First-principles data

Compound	Space group	Functional	Volume of the conventional unit cell [Å³]	Number of atoms in the cell	Volume per atom [Å³]
Th3P4-type U3As4	I-43d	GGA-PBE	613.8	28	21.92